{"formula": "B20 PtAl", "xc": "PET-MAD (a learned potential that was trained on r2SCAN), at its own relaxed structure and not DFT's", "conventional cell volume (Z = 4) [Å³]": 116.3}
{"formula": "ramsdellite MnO2", "sg": "No. 62", "xc": "PET-OMat-S (machine-learned potential)", "remark": "not the ground state", "unit cell volume [Å³]": 127.0, "number of formula units Z": 4}
{"formula": "PtIrNi2Si4", "sg": "Pm", "xc": "PET-OMat-S (machine-learned potential)", "unit-cell volume [Å³]": 108.2, "number of formula units Z": 1}
{"formula": "Fe2CuAlC", "sg": "No. 123", "xc": "r²SCAN", "remark": "doubtful", "conventional cell volume [Å³]": 55.71, "number of formula units Z": 1}
{"formula": "V2Cu", "sg": "No. 69", "xc": "PET-OMAD-S (machine-learned potential)", "unit cell volume (12 atoms) [Å³]": 147.8}
{"formula": "AgNCO", "sg": "No. 11", "xc": "rev-vdW-DF2", "unit cell volume [Å³]": 119.6, "number of atoms in the cell": 8}
{"formula": "HgTi2O5", "sg": "No. 63", "xc": "HSE", "volume of the unit cell (Z = 4) [Å³]": 481.3}
{"formula": "Pt2Hg2O7", "sg": "No. 227", "xc": "MACE-MPA-0 (machine-learned potential)", "volume of the unit cell (88 atoms) [Å³]": 1116}
{"formula": "NbV2B6", "sg": "R-3m", "xc": "SevenNet-l3i5 (machine-learned potential)", "volume of the conventional unit cell (hexagonal axes) [Å³]": 228.6, "number of formula units Z": 3}
{"formula": "InGa2As2Sb", "sg": "No. 44", "xc": "r2SCAN+rVV10", "cell volume (12 atoms) [Å³]": 315.0}
{"formula": "AlMoO3", "sg": "No. 11", "xc": "r2SCAN+U", "unit cell volume (Z = 2) [Å³]": 119.2}
{"formula": "AgCoPdSn", "sg": "No. 6", "xc": "vdW-DF-cx", "cell volume (Z = 2) [Å³]": 126.7}